DFT results

| Compound | Space group | Theory | Energy above hull (E_hull) [meV per atom] | Cohesive energy E_c [eV/atom] | Density of states at the Fermi level [per eV per atom] | Unenhanced Sommerfeld coefficient γ [mJ/(mol K²)] | ρ [g/cc] |
|---|---|---|---|---|---|---|---|
| CaNi₂Pd | R3̄m, no. 166 | DFT (r2SCAN) | 67 | 4.14 | 0.62 | 5.88 | 7.03 |